{"formula": "CsTmSiS4", "sg": "P212121", "xc": "r2SCAN+rVV10", "shear modulus [GPa]": 15.6, "Young's modulus [GPa]": 40.0, "Poisson ratio": 0.28, "density [g/cm³]": 4.20, "hydrostatic bulk modulus [GPa]": 29.5, "universal anisotropy index": 1.7, "lab value": "CsTmSiS4 (orthorhombic): density 4.12 g/cm³ (from X-ray cell)"}
{"formula": "Ag5TeO5", "sg": "C2/m", "xc": "r²SCAN", "states at the Fermi level [per eV per atom]": 0.073}
{"formula": "β-trisilicon tetranitride", "case": "defect pair of titanium at the silicon position and phosphorus at the silicon position (TiSi–PSi)", "xc": "r²SCAN", "remark": "some electrons of P_Si–Ti_Si(-3) may be the host's own", "binding energy (positive if they attract) (P_Si(-2) + Ti_Si(-1) → P_Si–Ti_Si(-3)) [eV]": 0.18}
{"formula": "AgCuCdGeSe4(001) surface", "sg": "I-4", "case": "terminated by half a plane of AgCu, with 2 Se beneath, from the bulk band edges", "xc": "r2SCAN+rVV10", "surface ionization energy [eV]": 4.87}
{"formula": "GeSb4S7", "sg": "P21/m", "case": "sulfur vacancy (VS), Wyck. 2e, frac. coords [0.54, 0.25, 0.32]", "xc": "r2SCAN+rVV10 with HSE06 band edges", "remark": "further charges may be stable", "zero phonon line (hole capture at charge -2) [eV]": 0.85, "relaxation energy (hole capture at charge -2) [eV]": 0.29, "mean phonon energy (hole capture at charge -2) [meV]": 23, "lower bound on the Huang Rhys factor (hole capture at charge -2)": 12.5, "classical barrier to nonradiative capture (hole capture at charge -2) [eV]": 0.27, "emission peak if radiative (hole capture at charge -2) [eV]": 0.56}
{"formula": "Zr2Pt2GaAl", "sg": "P-6m2", "case": "+6.75% [1-100]/[0001] shear strain", "xc": "HSE06", "density of states within about 0.2 eV of the Fermi level [states/eV per atom]": 0.466}
{"formula": "LuScAs2O8", "sg": "I-4m2", "xc": "MACE-MPA-0 (machine-learned potential)", "bulk modulus [GPa]": 142}
{"formula": "magnesium aluminium oxide spinel", "sg": "Fd-3m", "case": "T = 300 K", "xc": "r²SCAN", "lattice thermal conductivity [W/(m K)]": 36, "isotopically pure lattice thermal conductivity [W/(m K)]": 36, "lattice thermal conductivity in 100 nm grains [W/(m K)]": 19, "lattice thermal diffusivity [mm²/s]": 12, "isochoric heat capacity [MJ/(m³ K)]": 2.89, "heat capacity weighted anharmonic linewidth percent of frequency": 0.77, "lab value": "thermal conductivity 14.6 W/(m K) (spinel, 300 K)"}
{"formula": "strontium metaborate", "sg": "Pbcn", "xc": "r2SCAN0", "computed least direct gap [eV]": 8.00, "density [g/cm³]": 3.38}
{"formula": "Ca3Zn8Al", "sg": "R3m", "xc": "r²SCAN", "mean Bader basin volume (Ca) [Å³]": 13.9, "mean Bader basin volume (Zn) [Å³]": 19.7, "mean Bader basin volume (Al) [Å³]": 21.6}
{"formula": "Zr8NbMoGa6", "sg": "I-42m", "xc": "PBEsol", "bulk modulus [GPa]": 132}
{"formula": "SrB2O2(OH)4", "sg": "C2/c", "xc": "r²SCAN", "quadrupole coupling size (B) [MHz]": 0.372, "highest NQR line (B) [MHz]": 0.209}
{"formula": "Hf3SnO8", "sg": "P2", "xc": "r²SCAN", "remark": "signs depend on the cell's orientation", "Pockels coefficient (r41) [pm/V]": -0.20, "Pockels coefficient (r52) [pm/V]": -0.12}
{"formula": "Cr3AlB4", "sg": "Pmmm", "xc": "r²SCAN", "bulk modulus [GPa]": 223}
{"formula": "SrRhO2", "sg": "Cmcm", "xc": "r²SCAN", "nearest neighbours (Rh–O) [Å]": 2.02, "nearest neighbours (Sr–O) [Å]": 2.55}
{"formula": "Li2CeN2", "sg": "P-3m1", "case": "electrons", "xc": "HSE06 + spin-orbit coupling", "remark": "The electrons are so heavy that they may hop rather than move in bands, which the calculation assumes", "highest power factor over relaxation time (300 K) [×10¹⁰ W/(m K² s)]": 21}
{"formula": "MgZn2P2", "sg": "P-3m1", "xc": "HSE06 + spin-orbit coupling", "undoped conductivity over relaxation time (a, 600 K) [×10¹⁸ per Ω m s]": 8.2e-05, "undoped conductivity over relaxation time (a, 900 K) [×10¹⁸ per Ω m s]": 0.0086, "undoped conductivity over relaxation time (c, 600 K) [×10¹⁸ per Ω m s]": 8e-05, "undoped conductivity over relaxation time (c, 900 K) [×10¹⁸ per Ω m s]": 0.0075}
{"formula": "KAg2", "sg": "P63/mmc", "xc": "r²SCAN", "unscreened plasma energy of free electrons [eV]": 4.65, "least unscreened plasma energy over polarisations [eV]": 4.55, "plasmonic quality −ε1/ε2 at 633 nm": 0.32, "sunlight absorbed by an opaque piece [%]": 38, "daylight through a 10 nm film [%]": 35}
{"formula": "RbK2Cl3", "sg": "Immm", "case": "(010) surface, 9.5 Å film", "xc": "TPSS", "computed smallest direct gap [eV]": 5.218}
{"formula": "amorphous La0.6Sc0.4O1.5 on 4H-SiC", "xc": "r2SCAN with hybrid band edges", "remark": "a learned potential made the glass", "hole barrier [eV]": 2.03}
{"formula": "La3Y3Bi3TeSe2", "sg": "Cm", "xc": "HSE06", "energy of formation [eV/atom]": -1.57}
{"formula": "Ca(SeH)I", "sg": "P63mc", "xc": "r2SCAN + spin-orbit coupling", "valence spin splitting [meV]": 0.00, "conduction spin splitting [meV]": 0.00}
{"formula": "platinum digermanide", "sg": "P21/c", "xc": "r²SCAN", "plasma frequency [eV]": 4.87, "rms Fermi velocity [×10⁵ m/s]": 6.51, "resistivity times mean free path [×10⁻¹⁶ Ω m²]": 14.5, "lowest plasma frequency [eV]": 4.12, "highest plasma frequency [eV]": 5.63, "resistivity times mean free path along best axis [×10⁻¹⁶ Ω m²]": 11.6}
{"formula": "grossite (monocalcium dialuminate)", "xc": "r²SCAN", "elastic constant (C46) [GPa]": 13.7}
{"formula": "La2CuAlO6(10-14) surface", "sg": "R-3", "xc": "r2SCAN+U", "surface ionization energy [eV]": 6.30}
{"formula": "Na3LiCe3S8", "sg": "R-3m", "xc": "r²SCAN", "volume [Å³/atom]": 24.3}
{"formula": "Ti4MnIn2Al(201) surface", "sg": "P4/mmm", "xc": "r²SCAN", "work function [eV]": 4.16}
{"formula": "La8Bi5Sb", "sg": "I-4", "xc": "r2SCAN+rVV10", "log moment slope with log volume": 4.22, "hydrostatic bulk modulus [GPa]": 51.9}
{"formula": "Ta3CoB7", "sg": "Cmcm", "xc": "r²SCAN", "states at the Fermi level [per eV per atom]": 0.34}
{"formula": "PdTeICl", "sg": "P-1", "xc": "HSE06", "computed least direct gap [eV]": 1.03}
{"formula": "Cd3Se2S", "sg": "Cc", "case": "vanadium at the cadmium position, Wyckoff site 4a, x = 0, y = 0.08, z = 0", "xc": "r2SCAN+rVV10 with HSE06 band edges", "emission width at 300 K (hole capture at charge 0) [eV]": 0.30}
{"formula": "Rh2MnGa", "sg": "Fm-3m", "xc": "r²SCAN", "root-mean-square Fermi velocity [10⁵ m/s]": 4.77, "plasma frequency along a [eV]": 3.60, "plasma frequency along b [eV]": 3.60, "plasma frequency along c [eV]": 3.60}